DFT results

LiVTe2 [P63/mmc], +2% biaxial strain in the (0001) plane
functional: B1WC
calculated minimum direct band gap: 1.082 eV
total energy per atom referenced to zero strain: 6.017 meV atom⁻¹
mean in-plane stress σ∥ (positive = tensile): 2.453 GPa